Computed values

We ran rigid-ion Morse (force field) on ZnO [F-43m] and found that its unit-cell volume (8 atoms) is 93.24 Å³.